| Compound | Symmetry | System | Theory | Remark | Result |
|---|---|---|---|---|---|
| BaLa4Mn5O15 | C2/m | - | r2SCAN+U | - | shortest Mn–O bond length 1.93 Å; shortest La–O bond length 2.61 Å; shortest Ba–O bond length 2.77 Å |
| Ag6CrF12 | R-3 | - | GW (G0W0@HSE06) | - | abs(E_VBM↑ − E_VBM↓) 1.15 eV; energy separation between the spin-up and spin-down conduction band minima 2.66 eV; quasiparticle weight at the valence band maximum 0.54; Z(CBM) 0.56 |
| VTiN2 | P63/mmc | - | PBEsol+DMFT at 600 K, paramagnetic | - | mass renormalisation factor within DMFT 1.40; DMFT Sommerfeld coefficient per mole of formula units 13.4 mJ/(mol K²); largest equal-time local moment along one axis in DMFT 1.75 μB; largest dynamically screened local magnetic moment along a single axis in the paramagnetic phase (DMFT) 0.40 μB; band gap of the paramagnetic state from DMFT 0.0 eV |
| a-O0.6667Si0.3333 | - | In_Si defect | HSE | this method failed its lab check; a learned potential made the glass; HSE06 spreads holes too much in silica | standard deviation of the (0/-1) charge transition level above the VBM across sites 0.12 eV |
| CdSiPBi | I212121 | - | CAM-B3LYP | - | calculated Eg (direct) 2.661 eV |
| Cr3WSb8 | P422 | - | MACE-MPA-0 (machine-learned potential) | - | ΔEf 0.2 eV per atom |
| Cu3NiZr2Si4 | P-4m2 | - | r²SCAN | - | CIELAB lightness 77; a* coordinate in CIELAB color space 1; CIE b* 2; C* (CIELAB color) 2 |
| AgLi4F5 | C2/m | - | HSE | - | calculated VBM–CBM gap 4.8 eV |
| Ca2Zn15Ga2 | R-3m | - | r²SCAN | - | cell volume per atom 16 Å³ per atom |
| Rh4SrB4 | P42/n | - | r²SCAN | metallic, and in good metals electrons carry most of the heat | B/G 2.36; longitudinal wave velocity 6.36 km s⁻¹; vt 3.31 km s⁻¹; vm 3.70 km s⁻¹; ΘD 472 K; κ_min 1.3 W/(m K) |
| Pt2SrSi | P6222 | - | r²SCAN | - | volume-normalized absorption cross section of a small nanosphere in water (400–700 nm) 17 μm²/μm³; volume-normalized absorption cross section of a small nanosphere in water (700–1350 nm) 7.5 μm²/μm³ |
| NiO2 | P63mc | (0001)-oriented surface, O-terminated, with Ni beneath, from the bulk band edges | HSE | - | CBM depth below vacuum 6.9 eV |